Task: estimate the PET-MAD-S 1.6 (machine-learned potential) result for cubic Mg6SnSiNF in F-43m, #216 (-0.8% [111] uniaxial strain).
Answer: volume 16 Å³/atom